Calculated properties

Crystal; Symmetry; Functional; Remark; Result
Li₂Co₃NbO₈; #166; r2SCAN+rVV10; -; total magnetic moment 0.00 μB/formula unit
PuGa2; Fd-3m; DFT-r2SCAN; another spin order may be lower; net magnetic moment 5.71 μB/formula unit
Fe₂Ge₄SeTe₅; #12; DFT-HSE06; another spin order may be lower; total spin moment per formula unit 7.69 μB
LuNi₃Si₂; #191; DFT-r2SCAN; -; total spin moment per formula unit 0.00 μB
Bi₂CrSbS₆; #11; DFT-r2SCAN; the magnetic order is undecided; total spin moment 3.0 μB per formula unit
Na₂RhNpSe₄; #10; DFT-r2SCAN; -; magnetic moment 0.00 μB/formula unit
Mn₂CuAuIn₈; #89; PW91; -; total spin moment per formula unit 0.28 μB
Sr3V2O8; R-3m; r2SCAN+rVV10; -; total magnetic moment 0.00 μB per formula unit